{"formula": "Cs2Cd3Te4", "sg": "Ibam", "xc": "r2SCAN+rVV10", "elastic constant (C11) [GPa]": 32.4, "elastic constant (C12) [GPa]": 15.3, "elastic constant (C13) [GPa]": 12.8, "elastic constant (C22) [GPa]": 32.8, "elastic constant (C23) [GPa]": 15.0, "elastic constant (C33) [GPa]": 30.9}